First-principles data

* half-Heusler ThPtSn: DFT (r2SCAN) (remark: signs depend on the cell's orientation) electronic term of the EO tensor element r$_{41}$ 2.27 pm/V
* CaPdSeO$_{6}$ [P312, trigonal]: DFT (r2SCAN) (remark: signs depend on the cell's orientation) electronic term of the EO tensor element r$_{22}$ -2.23 pm/V, electronic term of the EO tensor element r$_{41}$ 0.00 pm/V
* MgIn$_{2}$GeO$_{6}$ [R3, rhombohedral]: DFT (r2SCAN) (remark: signs depend on the cell's orientation) electronic term of the EO tensor element r$_{13}$ -0.04 pm/V, electronic term of the EO tensor element r$_{33}$ 0.53 pm/V, electronic term of the EO tensor element r$_{11}$ -0.22 pm/V, electronic term of the EO tensor element r$_{22}$ -0.13 pm/V, electronic term of the EO tensor element r$_{51}$ -0.04 pm/V, electronic term of the EO tensor element r$_{41}$ 0.00 pm/V
* AuAl5Te8 [P-42m]: r2SCAN and r2SCAN+rVV10 (remark: signs depend on the cell's orientation) electronic term of the EO tensor element r$_{63}$ 2.60 pm/V, electronic term of the EO tensor element r$_{41}$ 2.49 pm/V
* Nowotny–Juza LiMgAs: DFT (r2SCAN) (remark: signs depend on the cell's orientation) electronic term of the EO tensor element r$_{41}$ 1.40 pm/V
* InAl$_{2}$N$_{3}$ [Cc, monoclinic]: DFT (r2SCAN) (remark: signs depend on the cell's orientation) electronic term of the EO tensor element r$_{33}$ -0.24 pm/V, electronic term of the EO tensor element r$_{11}$ -0.16 pm/V, electronic term of the EO tensor element r$_{62}$ 0.20 pm/V, electronic term of the EO tensor element r$_{21}$ 0.19 pm/V, electronic term of the EO tensor element r$_{23}$ -0.21 pm/V, electronic term of the EO tensor element r$_{13}$ -0.22 pm/V
* C$_{8}$H$_{4}$O$_{4}$Sn [C2, monoclinic]: r2SCAN and r2SCAN+rVV10 (remark: signs depend on the cell's orientation) electronic term of the EO tensor element r$_{61}$ 0.46 pm/V, electronic term of the EO tensor element r$_{41}$ -0.46 pm/V, electronic term of the EO tensor element r$_{12}$ 0.38 pm/V, electronic term of the EO tensor element r$_{52}$ -0.31 pm/V, electronic term of the EO tensor element r$_{32}$ -0.94 pm/V, electronic term of the EO tensor element r$_{43}$ -1.00 pm/V
* SrCaAuSb [F-43m]: r2SCAN and r2SCAN+rVV10 (remark: signs depend on the cell's orientation) electronic term of the EO tensor element r$_{41}$ 0.75 pm/V